First-principles data

Within PET-OMat-S (machine-learned potential), Ta3MoCo2 [Fmm2, #42] is found to have an E_form of -0.2 eV atom⁻¹.

Within PBEsol, Ca3GeO5 [P-43m, #215] is found to have an E_form of -2.6 eV atom⁻¹.

PbGeTe4 [I422, #97] was studied in LDA+SOC (remark: doubtful: it includes the strain energy of another functional's geometry), where its E_form equals 0.0 eV atom⁻¹.

Within r2SCAN+rVV10, Sr3GeS4 [Pmmm, #47] is found to have an E_form of -1.8 eV atom⁻¹.

La3Ni7Cu2 [R-3m, #166] was studied in r2SCAN, where its E_form equals -0.3 eV atom⁻¹.

Within PBEsol, Y3Au [Cmcm, #63] is found to have an E_form of -0.4 eV atom⁻¹.

Pb2BO3Br [P321] was studied in WC (remark: doubtful: it includes the strain energy of another functional's geometry), where its E_form equals -1.6 eV atom⁻¹.

Sr2MgAg3 [Fmmm, #69] was studied in r2SCAN, where its E_form equals -0.2 eV atom⁻¹.